We ran MACE-MPA-0 (machine-learned potential) on Co₃Al (space group Fm3̄m) and found that its unit-cell volume is 184.3 Å³ and its number of formula units Z is 4.
When BeMgO₂ (space group P3m1) is calculated with DFT-PBE, the unit-cell volume (4 atoms) is 38.56 Å³.
We ran DFT-HSE06 on Ba₇Cu₈HgSi₁₆O₄₈ (space group P1) and found that its unit-cell volume (80 atoms) is 1105 Å³.
We ran r2SCAN+U on LaBiZnFeO₆ (space group Pc) and found that its volume of the conventional unit cell (20 atoms) is 272.0 Å³.
We ran DFT-r2SCAN on Co₃PdPt₄ (space group Cmmm) and found that its unit-cell volume (Z = 2) is 222.9 Å³.
When Rb₂InNp₃O₁₂ (space group C2/m) is calculated with r2SCAN+U, the volume of the unit cell (Z = 2) is 653.8 Å³.
We ran DFT-r2SCAN on MoRhAl (space group I4mm) and found that its unit cell volume is 85.17 Å³ and its number of atoms in the cell is 6.
When Al₅P₂As₂Sb (space group Imm2) is calculated with SevenNet-l3i5+D3(BJ) (machine-learned potential), the volume of the conventional unit cell is 457.2 Å³, the number of formula units Z is 2 and the volume per atom is 22.86 Å³.
When CaBi2InO6 (space group R3) is calculated with DFT-r2SCAN, the cell volume (hexagonal axes) is 444.0 Å³, the number of formula units Z is 3 and the volume per atom is 14.80 Å³.
When LaZrCo₂Ge₂ (space group P3̄m1) is calculated with DFT-PBEsol, the cell volume is 107.0 Å³ and the number of atoms in the cell is 6.
We ran DFT-PBE on K4SnS4 (space group P-43m) and found that its unit-cell volume (9 atoms) is 284.7 Å³ and its volume per atom is 31.64 Å³.
We ran DFT-PBE on IrCo₂Ni (space group Pmmm) (remark: not the ground state) and found that its cell volume V (4 atoms) is 47.67 Å³.